DFT results

Within r2SCAN, W₂NaCs₃O₆S₂ (space group No. 164) is found to have a volume of the unit cell of 335.2 Å³, a number of formula units Z of 1 and a volume per atom of 23.94 Å³.